DFT results

stishovite (SiO2) (space group P42/mnm) | WC | volume of the conventional unit cell: 47.47 Å³ | number of formula units Z: 2
tetragonal Cu2SiTe4 (space group P-42m, #111) | r2SCAN+rVV10 | volume of the conventional unit cell: 189.3 Å³ | number of atoms in the cell: 7
Ti2FeAuCo2Al2 (space group P-4m2) | GGA-PBEsol | volume of the conventional unit cell (Z = 1): 103.9 Å³ | volume per atom: 12.99 Å³
trigonal ordered Ta1.5Nb0.5VN3 (space group P321, #150) | GGA-PBEsol | volume of the conventional unit cell: 126.5 Å³ | number of atoms in the cell: 12
Nb2CIn MAX phase (space group P63/mmc, #194) | r2SCAN+SOC | volume of the conventional unit cell (Z = 2): 126.6 Å³
tetragonal CaPd2As2 (calcium palladium arsenide) (space group I4/mmm, #139) | GGA-PBE | volume of the conventional unit cell: 197.1 Å³ | number of atoms in the cell: 10
hexagonal Ti2NbMoN4 (titanium niobium molybdenum nitride) (space group P-6m2, #187) | GGA-PBEsol | volume of the conventional unit cell (Z = 1): 79.13 Å³
monoclinic Ga4TeSeS2 (space group Cm, #8) | HSE06+D3(BJ) | volume of the conventional unit cell: 382.1 Å³ | number of formula units Z: 2
tetragonal ordered RuGe0.5Si0.5 (space group P4/mmm, #123) | GGA-PBE | volume of the conventional unit cell (4 atoms): 53.41 Å³ | volume per atom: 13.35 Å³
tetragonal ordered CdSe0.5Te0.5 (space group P-4m2, #115) | SCAN | volume of the conventional unit cell: 125.7 Å³ | number of atoms in the cell: 4 | volume per atom: 31.43 Å³
monoclinic Tl3ScSe3 (thallium scandium selenide) (space group P21/m, #11) | r²SCAN | volume of the conventional unit cell: 422.1 Å³ | number of atoms in the cell: 14 | volume per atom: 30.15 Å³
monoclinic Cd2ZnSeSTe (space group Cm, #8) | MACE-MPA-0 (machine-learned potential) | volume of the conventional unit cell: 690.7 Å³ | number of formula units Z: 4
monoclinic ordered CuAl0.5In0.5W2O8 (space group C2, #5) | GGA-PBE | volume of the conventional unit cell: 549.8 Å³ | number of atoms in the cell: 48
rhombohedral La2CoAlO6 (lanthanum cobalt aluminum oxide) (space group R-3, #148) | r2SCAN+rVV10 | volume of the conventional unit cell (hexagonal axes): 324.4 Å³ | number of formula units Z: 3
SmNiGa (space group Pnma) | r²SCAN | volume of the conventional unit cell: 221.5 Å³ | number of atoms in the cell: 12
trigonal intermetallic AgCuSnBi (space group P3m1, #156) | GGA-PBEsol | volume of the conventional unit cell (4 atoms): 86.90 Å³
tetragonal intermetallic CoNiAl2 (space group P4/mmm, #123) | SevenNet-0 (machine-learned potential) | volume of the conventional unit cell: 47.41 Å³ | number of formula units Z: 1 | volume per atom: 11.85 Å³
trigonal Sc2O3 (scandium oxide) (space group P-3m1, #164) | GGA-PBE | volume of the conventional unit cell: 56.38 Å³ | number of atoms in the cell: 5
rhombohedral intermetallic NiAgZn2 (space group R-3m, #166) | r²SCAN | volume of the conventional unit cell (hexagonal axes, 12 atoms): 166.0 Å³
cubic Ca6YSe8 (calcium yttrium selenide) (space group Fm-3m, #225) | r2SCAN+rVV10 | volume of the conventional unit cell (Z = 4): 1630 Å³
cubic intermetallic TiMo (space group Pm-3m, #221) | MACE-MPA-0 (machine-learned potential) | volume of the conventional unit cell (Z = 1): 31.74 Å³
orthorhombic ordered ZrTe0.5Se0.5 (space group Imma, #74) | HSE | volume of the conventional unit cell: 400.5 Å³ | number of atoms in the cell: 16
orthorhombic intermetallic Pt2Ni2CuRu3 (space group Fmmm, #69) | HSE | volume of the conventional unit cell (Z = 4): 414.5 Å³ | volume per atom: 12.95 Å³
tetragonal intermetallic TiCu (space group P4/mmm, #123) | DFT-LDA | volume of the conventional unit cell: 26.30 Å³ | number of atoms in the cell: 2